Computed values

With r2SCAN+U, we obtain for InCr2VO6 (space group R3) (at 300 K) an a-axis lattice thermal conductivity of 12 W/(m K), a lattice thermal conductivity along the b axis of 12 W/(m K) and a κL,c of 12 W/(m K).
With r2SCAN+rVV10, we obtain for ordered Ba3Sb0.5P1.5 (space group #11) (at 300 K) a κL of 1.1 W/(m K), a kL (no isotope scattering) of 1.1 W/(m K), a lattice thermal conductivity of a polycrystal with 100 nm grains of 0.86 W/(m K), a lattice thermal diffusivity αL of 1.1 mm²/s, an isochoric volumetric heat capacity of 1.01 MJ/(m³ K) and a heat-capacity-weighted phonon–phonon linewidth in per cent of frequency of 2.8.
With r2SCAN+rVV10, we obtain for MgSnTe2 (space group P3m1) (at 300 K) an a-axis lattice thermal conductivity of 2.4 W/(m K), a lattice thermal conductivity along the b axis of 2.4 W/(m K) and a κL,c of 1.4 W/(m K).
Calculations on RhSrBa3O6 (space group #167) (at 600 K) with r2SCAN yield a κL of 2.0 W/(m K), a kL (no isotope scattering) of 2.0 W/(m K), a lattice thermal conductivity of a polycrystal with 100 nm grains of 1.7 W/(m K), a lattice thermal diffusivity αL of 0.83 mm²/s, an isochoric volumetric heat capacity of 2.39 MJ/(m³ K) and a heat-capacity-weighted phonon–phonon linewidth in per cent of frequency of 5.7.
With r2SCAN+rVV10, we obtain for CrP2S6 (space group R3) (at 300 K) (remark: metallic, and in good metals electrons carry most of the heat; the lattice part leaves out scattering by electrons, so may be too high) a κL of 8.2 W/(m K), a kL (no isotope scattering) of 8.3 W/(m K), a lattice thermal conductivity of a polycrystal with 100 nm grains of 4.8 W/(m K), a lattice thermal diffusivity αL of 4.8 mm²/s, an isochoric volumetric heat capacity of 1.70 MJ/(m³ K) and a heat-capacity-weighted phonon–phonon linewidth in per cent of frequency of 0.83.
With r2SCAN, we obtain for Ho(TeO3)Cl (space group Pnma) (at 600 K) a κL of 0.98 W/(m K), a kL (no isotope scattering) of 0.98 W/(m K), a lattice thermal conductivity of a polycrystal with 100 nm grains of 0.91 W/(m K), a lattice thermal diffusivity αL of 0.48 mm²/s, an isochoric volumetric heat capacity of 2.02 MJ/(m³ K) and a heat-capacity-weighted phonon–phonon linewidth in per cent of frequency of 7.7.
With r2SCAN, we obtain for Ag6SiO8Se (space group #141) (at 300 K) a κL of 1.2 W/(m K), a kL (no isotope scattering) of 1.2 W/(m K), a lattice thermal conductivity of a polycrystal with 100 nm grains of 1.1 W/(m K), a lattice thermal diffusivity αL of 0.49 mm²/s, an isochoric volumetric heat capacity of 2.37 MJ/(m³ K) and a heat-capacity-weighted phonon–phonon linewidth in per cent of frequency of 5.4.
With r2SCAN+rVV10, we obtain for ZnBa2AsN (space group #11) (at 600 K) an a-axis lattice thermal conductivity of 1.1 W/(m K), a lattice thermal conductivity along the b axis of 1.7 W/(m K) and a κL,c of 0.98 W/(m K).